According to r²SCAN, CaTiO₃ (calcium titanium oxide) (space group P4/mbm, tetragonal) has a bulk modulus under hydrostatic pressure of 188 GPa and a highest vibration at Γ, without the longitudinal shift of 801 cm⁻¹. At the PBE0 level, K₃Nb₃O₁₂RbSb (space group Cm, monoclinic) shows a calculated band gap of 4.47 eV. At the GGA-PBE level, K2PdC2 (space group P-3m1) (+0.5% uniaxial strain along [0001]) (remark: doubtful) shows a hole mass (harmonic mean over directions) of 0.741 m_e. According to GGA-PBEsol, zinc-blende aluminium phosphide (space group F4̄3m, cubic) (at a pressure of 1.5 GPa) has a hole mass (harmonic mean over directions) of 0.347 m_e. According to LDA, Cu₂IrNb (space group P4/mmm, tetragonal) (in the unit cell of NbRu₂Ir) has a calculated band gap of 0.00 eV. At the VASP (HSE06 on PBE+U geometries) level, Ga₂₁In₁₅N₃₆:Ca (10 nm thick) shows a level above the valence edge of 0.4753 eV, a barrier to electron capture of 0.458 eV, a log10 of the SRH lifetime of -4.24 s and an internal quantum efficiency at 1000 A/cm² of 48.1 %. According to PBEsol+D3, ClHgI (space group P4̄m2, tetragonal) (strained +3% in shear between [100] and [001]) has an electron effective mass of 0.21 electron masses. According to r2SCAN+rVV10, ScTcZr (space group P4/nmm, tetragonal) has a volume of 19.8 Å³ per atom. According to GGA-PBE, LiHF₂ (lithium hydrogen difluoride) (space group I4̄2d, tetragonal) has a density of 1.71 g/cm³, an energy above competing phases of 8 meV/atom and a cohesive energy of 3.86 eV/atom. Experimentally, LiHF2 (R-3m) has a density of 2.22 g/cm³. According to r²SCAN, defect chalcopyrite CdGa2S4 (space group I-4) has a magnetic moment of 0.00 μB per atom. According to r2SCAN+D4, tetragonal AuBr₃Cs perovskite (space group I4/mmm, tetragonal) has a calculated band gap of 0.39 eV. Experiment gives it an optical gap of 1.6 eV (distorted perovskite, optical reflectivity). According to PBE0, B₂Li₂O₁₀Si₃ (space group P3₁21, trigonal) has a calculated band gap of 8.34 eV.